DFT (PBEsol) predicts that CuPdPt₂Sc₄ (space group No. 166) has a volume of the unit cell (hexagonal axes, 24 atoms) of 411.5 Å³.

DFT (r2SCAN) gives Sc6PdTe2 (space group Pnma) a volume of the unit cell (36 atoms) of 831.2 Å³ and a volume per atom of 23.09 Å³.

DFT (r2SCAN) predicts that AgF (silver fluoride) (space group No. 194) has a volume of the unit cell (4 atoms) of 71.36 Å³.

HISS gives Mg₃Hg₂S₃Te₂ (space group No. 160) a volume of the unit cell (hexagonal axes, 30 atoms) of 822.3 Å³.

DFT (r2SCAN) predicts that FeNi2S4 (space group C2/m) (remark: doubtful: it relaxed to a cell whose proportions differ from the given one's by over 8%) has a volume of the unit cell of 216.0 Å³, a number of formula units Z of 2 and a volume per atom of 15.43 Å³.

HSE06+D3 predicts that SbSeBr (antimony selenobromide) (space group No. 156) has a volume of the unit cell of 90.91 Å³ and a number of formula units Z of 1.

DFT (PBEsol) predicts that antiperovskite Ti3InC (space group Pm-3m) has a volume of the unit cell of 73.99 Å³, a number of atoms in the cell of 5 and a volume per atom of 14.80 Å³.

DFT (PBEsol) predicts that Au₂Cs₃I (space group No. 71) has a volume of the unit cell (12 atoms) of 586.8 Å³ and a volume per atom of 48.90 Å³.